First-principles data

Within r2SCAN, Mg1 Rh3 Sc2 (space group P4/mmm) (remark: metallic, and in good metals electrons carry most of the heat) is found to have an electronic thermal conductivity LσT at 300 K (Wiedemann–Franz) of 150 W/mK, a B/G of 2.11, a P-wave velocity VP of 5.59 km/s, a transverse sound velocity of 3.01 km/s, an average sound velocity of 3.36 km/s, a characteristic Debye temperature Θ of 398 K and a minimum lattice contribution to the thermal conductivity of 1.0 W/mK.

Within r2SCAN, D023 Pd3In (at 300 K) (remark: metallic, and in good metals electrons carry most of the heat; the lattice part leaves out scattering by electrons, so may be too high) is found to have an electronic thermal conductivity LσT at 300 K (Wiedemann–Franz) of 85 W/mK, an a-axis lattice thermal conductivity of 5.3 W/mK, a LTC along the b-axis of 5.3 W/mK and a lattice thermal conductivity κl in the c direction of 6.0 W/mK.

Within r2SCAN, Al5 Au2 Sr1 (space group Immm) (remark: metallic, and in good metals electrons carry most of the heat) is found to have an electronic thermal conductivity LσT at 300 K (Wiedemann–Franz) of 46 W/mK, a B/G of 1.71, a P-wave velocity VP of 4.92 km/s, a transverse sound velocity of 2.82 km/s, an average sound velocity of 3.14 km/s, a characteristic Debye temperature Θ of 347 K and a minimum lattice contribution to the thermal conductivity of 0.81 W/mK.

Ti2MoB6 (space group P6/mmm) was studied in r2SCAN (remark: metallic, and in good metals electrons carry most of the heat), where its PBEsol Wiedemann-Franz electronic thermal conductivity κel at 300 K equals 63 W/mK, its B/G equals 1.17, its P-wave velocity VP equals 10.4 km/s, its transverse sound velocity equals 6.59 km/s, its average sound velocity equals 7.25 km/s, its characteristic Debye temperature Θ equals 1056 K and its minimum lattice contribution to the thermal conductivity equals 3.1 W/mK.

Y4SbS3 (space group Cmmm) was studied in r2SCAN (remark: metallic, and in good metals electrons carry most of the heat), where its electronic thermal conductivity LσT at 300 K (Wiedemann–Franz) equals 15 W/mK, its B/G equals 1.70, its P-wave velocity VP equals 5.51 km/s, its transverse sound velocity equals 3.16 km/s, its average sound velocity equals 3.51 km/s, its characteristic Debye temperature Θ equals 366 K and its minimum lattice contribution to the thermal conductivity equals 0.81 W/mK.

Within r2SCAN, Au1 Ru1 Zn2 (space group P4/mmm) (remark: metallic, and in good metals electrons carry most of the heat) is found to have an electronic thermal conductivity LσT at 300 K (Wiedemann–Franz) of 120 W/mK, a B/G of 2.30, a P-wave velocity VP of 4.72 km/s, a transverse sound velocity of 2.48 km/s, an average sound velocity of 2.77 km/s, a characteristic Debye temperature Θ of 340 K and a minimum lattice contribution to the thermal conductivity of 0.92 W/mK.

Within r2SCAN, Hf2GeSi (space group Amm2) (remark: metallic, and in good metals electrons carry most of the heat) is found to have an electronic thermal conductivity LσT at 300 K (Wiedemann–Franz) of 40 W/mK, a B/G of 1.73, a P-wave velocity VP of 4.94 km/s, a transverse sound velocity of 2.82 km/s, an average sound velocity of 3.13 km/s, a characteristic Debye temperature Θ of 360 K and a minimum lattice contribution to the thermal conductivity of 0.87 W/mK.

Zr5Te4 (space group I4/m) was studied in r2SCAN (remark: metallic, and in good metals electrons carry most of the heat), where its electronic thermal conductivity LσT at 300 K (Wiedemann–Franz) equals 8.9 W/mK, its B/G equals 2.07, its P-wave velocity VP equals 4.12 km/s, its transverse sound velocity equals 2.23 km/s, its average sound velocity equals 2.49 km/s, its characteristic Debye temperature Θ equals 252 K and its minimum lattice contribution to the thermal conductivity equals 0.55 W/mK.